Calculations on a vacancy on the oxygen sublattice (V_{O}) in C19H20O (#36) (in equilibrium with the competing phases the host would decompose into) with r2SCAN+rVV10 with HSE06 band edges yield a formation energy with Fermi level at valence band top (charge +1) of 1.63 eV, a formation energy with Fermi level at valence band top (charge 0) of 2.95 eV and a formation energy with Fermi level at valence band top (charge -1) of 6.56 eV.

Calculations on electrons in Y2CrN4 (P21/m) with r2SCAN+SOC yield a Seebeck coefficient at 900 K (doping 1e+18 per cm³) of -708 μV/K, a Seebeck coefficient at 900 K (doping 1e+19 per cm³) of -513 μV/K, a Seebeck coefficient at 900 K (doping 1e+20 per cm³) of -316 μV/K and a Seebeck coefficient at 900 K (doping 1e+21 per cm³) of -130 μV/K.

With revTPSS, we obtain for ordered Sn0.1Ge0.1Si0.8 (#44) a calculated smallest direct gap of 0.176 eV.

Calculations on indium-vacancy-assisted migration of indium-site silicon in In1 P1 (-2 charge state) with HSE06 (remark: this method missed its lab check) yield a migration barrier (in all three dimensions) of 3.14 eV.